Simulation summary

MoOs3 (Pmmn), +1.5% biaxial strain in the (100) plane / HSE12s / calculated bandgap energy: 0.00 eV
Ba2MgBr6 (P2_1/c) / HSE06 / calculated bandgap energy: 5.71 eV
AuInTe4 (C2/m) / v2-sregTM / calculated bandgap energy: 0.00 eV
Li3CmI6 (C2) / HSE06 / calculated bandgap energy: 3.88 eV
Al5P3Sb2 (R3m), -4.5% biaxial strain in the (10-10) plane, other dimensions held / HSE06 (remark: doubtful: the gap is so narrow that the bands may be crossed or inverted) / calculated bandgap energy: 0.12 eV
Fr2PtH2 (I4/mmm), (100) surface, 6.6 Å film / HSE06 / calculated bandgap energy: 0.00 eV
Mg2CdTe3 (Cc) / G0W0 with spin-orbit coupling / calculated bandgap energy: 3.02 eV
K2BaSnI6 (R3), at 1 GPa / SCAN0 / calculated bandgap energy: 4.45 eV
LaYFe2C4 (P1), 1 + 1 superlattice / HSE06 / calculated bandgap energy: 0.00 eV
Ba2Pb2ZrO6 (R-3) / HSE06 / calculated bandgap energy: 3.09 eV
Sr11Os4O24 (C2/c) / HSE06 / calculated bandgap energy: 1.30 eV
W3Ni3C (Fd-3m) / r2SCAN / calculated bandgap energy: 0.00 eV
berlinite (aluminum orthophosphate) / HSE06 / calculated bandgap energy: 7.71 eV [lab value: AlPO4 (phase not stated): optical gap = 8.1 eV]
MgNb4N4 (R-3m) / r2SCAN / calculated bandgap energy: 0.00 eV
As2OSeS (P1) / LDA / calculated bandgap energy: 0.66 eV
RbAuS3 (C2/c) / G0W0 with spin-orbit coupling / calculated bandgap energy: 3.30 eV
Cs2Ce2Se3S (P3m1) / HSE06 / calculated bandgap energy: 2.96 eV
Sr2SCl2 (P-3m1), on the lattice of Ca2SCl2 / TASK / calculated bandgap energy: 4.94 eV
AuV2S4 (Imm2) / HSE06 / calculated bandgap energy: 0.83 eV
Ga2SiTe (I-42d), +1% uniaxial strain along [001] / HSE06 / calculated bandgap energy: 1.42 eV
NaSrLaF6 (P3) / r2SCAN / calculated bandgap energy: 7.39 eV
LiTaOsSn (F-43m) / HSE06 / calculated bandgap energy: 1.21 eV
Mg3Au2Pb (P4/mmm) / HSE06 / calculated bandgap energy: 0.00 eV
TiCrB (C2/m) / r2SCAN / calculated bandgap energy: 0.00 eV